We ran r2SCAN meta-GGA on a crystalline NbAlN2/zirconia stack, interfacial oxygen 2 nm⁻² (remark: a learned potential made the glass) and found that its metal work function after separation from the dielectric is 4.461 eV and its work of adhesion W_ad for rigid separation is 3.859 J/m2.

When monoclinic GaInLiI3 (No. 11) is calculated with r²SCAN+rVV10, the E_hull is 88 meV atom⁻¹, the atomisation energy per atom is 2.62 eV/atom, the ρ is 4.41 g/cm3 and the energy of formation including the spin-orbit interaction is -0.666 eV/atom.